monoclinic Nb2Sc4Ge3C3 (space group C2/c)
functional: r²SCAN
Sc 3d partial density of states at the Fermi level per eV per Sc atom: 0.45
Nb 4d partial density of states at the Fermi level per eV per Nb atom: 0.78
Ge 4s partial density of states at the Fermi level per eV per Ge atom: 0.012
Ge 4p partial density of states at the Fermi level per eV per Ge atom: 0.19
C 2p partial density of states at the Fermi level per eV per C atom: 0.10

tetragonal Rh2ZrAl intermetallic (space group P4/mmm)
functional: r²SCAN
Rh 4d partial density of states at the Fermi level per eV per Rh atom: 0.36
Zr 4d partial density of states at the Fermi level per eV per Zr atom: 0.91
Al 3p partial density of states at the Fermi level per eV per Al atom: 0.17

CoPt2Sn4 (space group R-3m)
functional: r²SCAN
Co 3d partial density of states at the Fermi level per eV per Co atom: 0.76
Pt 5d partial density of states at the Fermi level per eV per Pt atom: 0.18
Sn 5s partial density of states at the Fermi level per eV per Sn atom: 0.053
Sn 5p partial density of states at the Fermi level per eV per Sn atom: 0.21

orthorhombic PdGeSe (space group Pca2_1)
functional: r²SCAN
Pd 4d partial density of states at the Fermi level per eV per Pd atom: 0.008
Ge 4s partial density of states at the Fermi level per eV per Ge atom: 0.002
Ge 4p partial density of states at the Fermi level per eV per Ge atom: 0.018
Se 4p partial density of states at the Fermi level per eV per Se atom: 0.027

tetragonal Mg3Pd2Ga intermetallic (space group P4/mmm)
functional: r²SCAN
Pd 4d partial density of states at the Fermi level per eV per Pd atom: 0.16
Ga 4s partial density of states at the Fermi level per eV per Ga atom: 0.10
Ga 4p partial density of states at the Fermi level per eV per Ga atom: 0.43

orthorhombic LaNi4Rh intermetallic (space group Cmmm)
functional: r²SCAN
La 5d partial density of states at the Fermi level per eV per La atom: 0.23
La 4f partial density of states at the Fermi level per eV per La atom: 0.052
Ni 3d partial density of states at the Fermi level per eV per Ni atom: 0.76
Rh 4d partial density of states at the Fermi level per eV per Rh atom: 0.73

tetragonal ScCuAl5 intermetallic (space group P4/mmm)
functional: r²SCAN
Sc 3d partial density of states at the Fermi level per eV per Sc atom: 0.51
Cu 3d partial density of states at the Fermi level per eV per Cu atom: 0.084
Al 3p partial density of states at the Fermi level per eV per Al atom: 0.17

Mn4AlGeC2 (space group P-6m2)
functional: r²SCAN
Mn 3d partial density of states at the Fermi level per eV per Mn atom: 0.71
Al 3p partial density of states at the Fermi level per eV per Al atom: 0.15
Ge 4s partial density of states at the Fermi level per eV per Ge atom: 0.039
Ge 4p partial density of states at the Fermi level per eV per Ge atom: 0.21
C 2p partial density of states at the Fermi level per eV per C atom: 0.16

Zr13Rh2 (space group P-1)
functional: r²SCAN
Zr 4d partial density of states at the Fermi level per eV per Zr atom: 1.00
Rh 4d partial density of states at the Fermi level per eV per Rh atom: 0.37

monoclinic FePd8Ag2 intermetallic (space group C2/m)
functional: r²SCAN
Fe 3d partial density of states at the Fermi level per eV per Fe atom: 0.38
Pd 4d partial density of states at the Fermi level per eV per Pd atom: 0.68
Ag 4d partial density of states at the Fermi level per eV per Ag atom: 0.081

tetragonal Mg2In8Sn intermetallic (space group P4/mmm)
functional: r²SCAN
In 5s partial density of states at the Fermi level per eV per In atom: 0.14
In 5p partial density of states at the Fermi level per eV per In atom: 0.31
Sn 5s partial density of states at the Fermi level per eV per Sn atom: 0.099
Sn 5p partial density of states at the Fermi level per eV per Sn atom: 0.42

orthorhombic Hf6Fe5Co intermetallic (space group Immm)
functional: r²SCAN
Hf 5d partial density of states at the Fermi level per eV per Hf atom: 0.26
Fe 3d partial density of states at the Fermi level per eV per Fe atom: 0.27
Co 3d partial density of states at the Fermi level per eV per Co atom: 0.17

monoclinic scandium magnesium nitride (Sc3MgN) (space group Cm)
functional: r²SCAN
Sc 3d partial density of states at the Fermi level per eV per Sc atom: 0.91
N 2p partial density of states at the Fermi level per eV per N atom: 0.048

tetragonal rhodium zinc silicide (Rh2Zn2Si) (space group P4/mbm)
functional: r²SCAN
Rh 4d partial density of states at the Fermi level per eV per Rh atom: 0.51
Zn 3d partial density of states at the Fermi level per eV per Zn atom: 0.007
Si 3p partial density of states at the Fermi level per eV per Si atom: 0.34

tetragonal Ir2HfAl intermetallic (space group P4/mmm)
functional: r²SCAN
Ir 5d partial density of states at the Fermi level per eV per Ir atom: 0.18
Hf 5d partial density of states at the Fermi level per eV per Hf atom: 0.17
Al 3p partial density of states at the Fermi level per eV per Al atom: 0.097

TiTa3Ge2C2 (space group P3m1)
functional: r²SCAN
Ti 3d partial density of states at the Fermi level per eV per Ti atom: 0.94
Ta 5d partial density of states at the Fermi level per eV per Ta atom: 0.57
Ge 4s partial density of states at the Fermi level per eV per Ge atom: 0.026
Ge 4p partial density of states at the Fermi level per eV per Ge atom: 0.30
C 2p partial density of states at the Fermi level per eV per C atom: 0.078

ScNbB3 (space group Cmcm)
functional: r²SCAN
Sc 3d partial density of states at the Fermi level per eV per Sc atom: 0.54
Nb 4d partial density of states at the Fermi level per eV per Nb atom: 0.56
B 2p partial density of states at the Fermi level per eV per B atom: 0.094

orthorhombic lanthanum iridium germanide (La3Ir2Ge3) (space group Cmcm)
functional: r²SCAN
La 5d partial density of states at the Fermi level per eV per La atom: 0.59
La 4f partial density of states at the Fermi level per eV per La atom: 0.086
Ir 5d partial density of states at the Fermi level per eV per Ir atom: 0.54
Ge 4s partial density of states at the Fermi level per eV per Ge atom: 0.026
Ge 4p partial density of states at the Fermi level per eV per Ge atom: 0.49

tetragonal TiMoSn intermetallic (space group I4/mmm)
functional: r²SCAN
Ti 3d partial density of states at the Fermi level per eV per Ti atom: 1.56
Mo 4d partial density of states at the Fermi level per eV per Mo atom: 0.51
Sn 5s partial density of states at the Fermi level per eV per Sn atom: 0.023
Sn 5p partial density of states at the Fermi level per eV per Sn atom: 0.26

BaRh2P4 (space group I4/mmm)
functional: r²SCAN
Ba 5d partial density of states at the Fermi level per eV per Ba atom: 0.32
Rh 4d partial density of states at the Fermi level per eV per Rh atom: 0.73
P 3p partial density of states at the Fermi level per eV per P atom: 0.25

W5RuIr4 (space group P4/mmm)
functional: r²SCAN
W 5d partial density of states at the Fermi level per eV per W atom: 0.53
Ru 4d partial density of states at the Fermi level per eV per Ru atom: 0.77
Ir 5d partial density of states at the Fermi level per eV per Ir atom: 0.29

rhombohedral NbNi4Al3 intermetallic (space group R-3m)
functional: r²SCAN
Nb 4d partial density of states at the Fermi level per eV per Nb atom: 1.23
Ni 3d partial density of states at the Fermi level per eV per Ni atom: 0.56
Al 3p partial density of states at the Fermi level per eV per Al atom: 0.24

cubic MgRhBi intermetallic (space group F-43m)
functional: r²SCAN
Rh 4d partial density of states at the Fermi level per eV per Rh atom: 0.76
Bi 6s partial density of states at the Fermi level per eV per Bi atom: 0.065
Bi 6p partial density of states at the Fermi level per eV per Bi atom: 0.68

orthorhombic calcium palladium arsenide (Ca2Pd3As5) (space group Ibam)
functional: r²SCAN
Ca 3d partial density of states at the Fermi level per eV per Ca atom: 0.16
Pd 4d partial density of states at the Fermi level per eV per Pd atom: 0.34
As 4s partial density of states at the Fermi level per eV per As atom: 0.061
As 4p partial density of states at the Fermi level per eV per As atom: 0.43